Calculated properties

Ag2HgGeTe2Se2 (space group C2)
functional: the study of doping limits (r2SCAN, against HSE06's band edges)
n-type doping limit below the conduction-band bottom: -0.156 eV
p-type doping limit above the valence-band top: 0.13 eV

zirconium niobium aluminum carbide Zr3NbAl2C2 (space group P3m1)
functional: r²SCAN
mean interband ε2 from 800 to 2500 nm: 28

intermetallic YSc2Cu6Al3 (space group C2/m)
functional: r²SCAN
net moment: 0.00 μB per atom

titanium manganese oxide TiMnO3 (space group R3c)
functional: HSE
net moment: 0.00 μB per atom

intermetallic CaNbRh2 (space group P4/mmm)
functional: GGA-PBEsol
density of states within about 0.2 eV of the Fermi level: 0.878 states/eV per atom
mean Fermi velocity: 2.661 10⁵ m/s

intermetallic La2Rh3PtSn4 (space group P-4m2)
functional: r²SCAN
unscreened plasma energy of free electrons: 4.05 eV
least unscreened plasma energy over polarisations: 2.63 eV
lowest plasmon: 13.55 eV
plasmonic quality −ε1/ε2 at 633 nm: 0.01
sunlight absorbed by an opaque piece: 43 %
daylight through a 10 nm film: 35 %

K2GeBr4 (space group C2/m)
functional: PET-MAD-S 1.6 (machine-learned potential)
remark: without LO-TO splitting
top optical phonon: 176 cm⁻¹

TmNi2Al3 (space group P6/mmm)
functional: r²SCAN
density: 6.62 g/cm³
energy above competing phases: -8 meV/atom
states at Fermi level: 0.35 per eV per atom

potassium platinum hydride K2PtH4 (space group P42/mnm), negative charge carriers (e⁻)
functional: HSE06 + SOC
Seebeck coefficient at 600 K (doping 1e+18 per cm³): -713 μV/K
Seebeck coefficient at 600 K (doping 1e+19 per cm³): -515 μV/K
Seebeck coefficient at 600 K (doping 1e+20 per cm³): -318 μV/K
Seebeck coefficient at 600 K (doping 1e+21 per cm³): -134 μV/K

half-Heusler YPdSb, oxygen on the antimony site (OSb)
functional: r2SCAN with HSE06 band edges
transition level above valence band (0/-1): 0.22 eV
transition level below conduction band (0/-1): 0.22 eV

strontium cobalt uranium oxide Sr2CoUO6 (space group P21/c)
functional: r2SCAN+U
quadrupole coupling size (Co): 96.7 MHz
highest NQR line (Co): 20.7 MHz

full-Heusler MnRh2Sb (space group Fm-3m)
functional: r²SCAN
volume: 15.5 Å³ per atom